Calculated properties

Crystal & Symmetry & System & Theory & Result \\
\hline
MgScAg2 & P4/mmm, tetragonal & on the lattice of MgYAg2 & DFT (r2SCAN) & compression modulus 44 GPa \\
YbCuAl2 & R-3m, rhombohedral & - & DFT (r2SCAN) & DOS(EF) (with SOC) 1.18 per eV per atom \\